ZrIn₂Sb (zirconium indium antimonide) (P4mm) | DFT-r2SCAN | g(EF) 0.41 per eV per atom
ScFe2B2 (I4/mmm) | DFT-r2SCAN | g(EF) 0.36 per eV per atom
CaAu2In (P63/mmc) | DFT-r2SCAN | g(EF) 0.37 per eV per atom
intermetallic LaCoAg (Pmma) | DFT-r2SCAN | g(EF) 0.55 per eV per atom
Nb5GaSi2 (I4/mcm) | DFT-r2SCAN | g(EF) 0.64 per eV per atom
intermetallic CaRh₃Sn₂ (P6mm) | DFT-r2SCAN | g(EF) 0.45 per eV per atom
ordered Ba₀.₅Sr₀.₅ (P6₃/mmc) | DFT-r2SCAN | g(EF) 0.79 per eV per atom
TaNb2B2 (P4/mbm) | DFT-r2SCAN | g(EF) 0.26 per eV per atom
CeAgI₆ (cerium silver iodide) (P-1) | r2SCAN+rVV10 | g(EF) 0.24 per eV per atom
DyNi2P2 (I4/mmm) | DFT-r2SCAN | g(EF) 0.30 per eV per atom
Sr2BiSnS5 (Cmc21) | r2SCAN+rVV10 | g(EF) 0.16 per eV per atom
SrGa₃(BO₃)₄ (R32) | DFT-r2SCAN | g(EF) 0.16 per eV per atom
intermetallic FePd₃Pt₂ (Cmmm) | DFT-r2SCAN | g(EF) 0.71 per eV per atom
Ag₆GeF₁₂ (R-3) | DFT-r2SCAN | g(EF) 0.41 per eV per atom
intermetallic Pd₉Al₂Bi (P4/mmm) | DFT-r2SCAN | g(EF) 0.62 per eV per atom
intermetallic LaFeAl₃ (Pm-3m) | DFT-r2SCAN | g(EF) 0.24 per eV per atom
intermetallic HfV₂ (P6₃/mmc) | DFT-r2SCAN | g(EF) 1.43 per eV per atom
Rh5Zn (P4/mmm) | DFT-r2SCAN | g(EF) 1.27 per eV per atom
intermetallic ZrNb₂Al₄ (I4/mmm) | DFT-r2SCAN | g(EF) 0.20 per eV per atom
Hf2Ag3Au (P4mm) | DFT-r2SCAN | g(EF) 0.31 per eV per atom
C15 CaRh₂ | DFT-r2SCAN | g(EF) 1.13 per eV per atom
NaHg6Tl (P4/mmm) | DFT-r2SCAN | g(EF) 0.30 per eV per atom
Pt₃Ga₂Sb (platinum gallium antimonide) (Cmcm) | DFT-r2SCAN | g(EF) 0.39 per eV per atom
SrMgCuSi₂ (strontium magnesium copper silicide) (I-4m2) | DFT-r2SCAN | g(EF) 0.22 per eV per atom